Calculated properties

Calculations on Mo2 Nb4 Ta3 [P-3m1, No. 164] (at 4 GPa) with r2SCAN (remark: doubtful) yield a density of states within about 0.2 eV of the Fermi level of 0.954 states/eV per atom.
With SCAN+rVV10, we obtain for Ru3Al2Si [Cmmm] (+1.5% biaxial strain in the (100) plane) a density of states within about 0.2 eV of the Fermi level of 0.552 states/eV per atom, an energy relative to the unstrained cell of 8.791 meV/atom and a mean in-plane stress, positive in tension of 7.356 GPa.